Computed values

compound & symmetry & case & method & remark & result \\
\hline
CsAgSiO$_3$ & C2/m, no. 12 & - & HSE & - & calculated E$_g$ 3.64 eV \\
Co$_4$HfNbSi$_4$ & Cmmm, no. 65 & - & HSE & - & wavenumber of the lowest-lying optical phonon at the Brillouin zone centre (negative if imaginary) 124.2 cm⁻¹ \\
MnRuNiAl & F-43m, no. 216 & uniaxially strained by +1.5% along [001] & r²SCAN & - & cell volume per atom 12.7 Å³ per atom \\
Ca(HSeO$_4$)$_2$·H$_2$O & P2$_1$/c, no. 14 & - & r2SCAN+rVV10 & - & elastic modulus c$_{44}$ 20.5 GPa; elastic modulus c$_{55}$ 29.0 GPa; elastic modulus c$_{66}$ 16.8 GPa; elastic modulus c$_{15}$ 4.9 GPa; elastic modulus c$_{25}$ 1.8 GPa; elastic modulus c$_{35}$ 0.9 GPa \\
Y$_2$Ag$_5$Si$_2$ & P4/mmm, no. 123 & - & r²SCAN & - & average DOS within approximately ±0.2 eV of the Fermi level 0.480 states/eV per atom \\
ThCr2Si2-type KNi$_2$Se$_2$ & - & - & r2SCAN+SOC & - & orbital magnetic moment of nickel with spins along c 0.088 μ_B; orbital magnetic moment of selenium with spins along c -0.003 μ_B; Ni orbital magnetic moment (spin quantization axis along a) 0.052 μ_B \\
SrAgAuSn$_2$ & I-4m2, no. 119 & - & r²SCAN & - & wavelength at the reflectance minimum 720 nm; R at the reflectance dip 38 % \\
RbYTe$_2$ & P6$_3$/mmc, no. 194 & - & HSE06+BSE & - & ground-state direct-exciton binding energy 0.372 eV \\
Cs₂Te₄U & I4/mmm & - & HSE & - & calculated E$_g$ 0.00 eV \\
P-4m2 Ga2AsP(001) [zincblende (100)] on F-43m AlP(100), fit 2 & - & - & r2SCAN+rVV10 with dielectric-dependent hybrid r2SCAN band edges & not checked against measurements & valence band offset (Ga$_2$AsP relative to AlP) 1.04 eV; conduction band offset (Ga$_2$AsP relative to AlP) 0.34 eV \\
HfMoC2 & P63/mmc & - & r²SCAN & - & formation energy from the elements -0.64 eV atom⁻¹ \\
NiCuAs$_6$ & C2/m, no. 12 & - & r²SCAN & - & electric field gradient V$_{zz}$ at Ni -0.96 ×10²¹ V/m²; η of the EFG at Ni 0.56; abs(C$_Q$) for Ni 3.78 MHz; highest zero-field quadrupole resonance frequency of the Ni nuclei 1.99 MHz; electric field gradient V$_{zz}$ at Cu 0.92 ×10²¹ V/m²; η of the EFG at Cu 0.14 \\